Computed values

formula & symmetry & theory & calculated band gap [eV] \\
\hline
CdSbP & P1 & HSEsol & 0.70 \\